First-principles data

Pt3AgP (space group C2/m, no. 12); DFT-r2SCAN; second-order elastic constant C11: 186 GPa; second-order elastic constant C12: 118 GPa; second-order elastic constant C13: 174 GPa; second-order elastic constant C22: 222 GPa; second-order elastic constant C23: 108 GPa; second-order elastic constant C33: 279 GPa
ZrNiGe2 (space group P4/nmm, no. 129); DFT-r2SCAN; modulus of rigidity: 81.1 GPa; elastic modulus: 202 GPa; Poisson's ratio (μ): 0.25; volumetric mass density: 7.58 g/cm³; bulk modulus −V(∂P/∂V): 132 GPa; universal anisotropy: 0.44
monoclinic BiVO4 (010)/ferroelectric orthorhombic HfO2 (100) heterojunction; r2SCAN+rVV10 with HSE06 band edges; ΔEv (film relative to the substrate): 0.67 eV; ΔEc (film relative to the substrate): -2.23 eV
BaMnFeAs2 (space group I-4m2, no. 119); DFT-r2SCAN; total magnetic moment per atom: 0.0 μ_B/atom
Fe3NiSi (space group P213), (210) surface; DFT-r2SCAN; surface energy: 2.4 J/m²
strontium thioaluminate (space group Cccm, no. 66); r2SCAN shifted to the HSE06 gap; RI (long-wavelength limit): 2.07; ε∞: 4.31; index of refraction n for 589 nm light: 2.13; long-wavelength birefringence: 0.060; birefringence Δn at 589 nm: 0.066; Abbe number Vd: 27
Ba8PtN2 (space group C2/m, no. 12); r2SCAN+rVV10; second-order elastic constant C11: 13.4 GPa; second-order elastic constant C12: 7.4 GPa; second-order elastic constant C13: 5.4 GPa; second-order elastic constant C22: 9.7 GPa; second-order elastic constant C23: 5.2 GPa; second-order elastic constant C33: 16.8 GPa
h-magnesium oxide (space group P63/mmc, no. 194); r2SCAN+rVV10; formation enthalpy: -2.9 eV atom⁻¹; vs measured: MgO (Fm-3m): formation enthalpy -601.7 kJ/mol, or -3.1181 eV/atom (298.15 K, coarse-grained)
Ca2Rh3Bi5 (space group Ibam, no. 72); r2SCAN+rVV10; volumetric mass density: 9.62 g/cm³; formation energy with respect to competing phases: 114 meV/atom; cohesive energy per atom: 3.84 eV atom⁻¹; electronic DOS g(EF): 0.45 per eV per atom
ThNiAl (space group P-62m, no. 189); DFT-r2SCAN; interband contribution to ε2 at 3 eV: 17; interband contribution to ε2 at 5 eV: 8.9
VWS4 (space group C2/m, no. 12); DFT (LDA); D(E) averaged from about 0.4 eV below to about 0.4 eV above EF: 0.528 states/eV per atom
ScRuSbO6 (space group P42nm); DFT-r2SCAN; phonon cutoff frequency: 769 cm^-1; mean phonon frequency: 394 cm^-1; Debye temperature from the first moment of the phonon density of states: 756 K; width of the largest phonon bandgap: 44 cm^-1; zero-point energy (ZPE): 73.3 meV/atom; specific heat at constant volume at 298 K: 0.452 J/g·K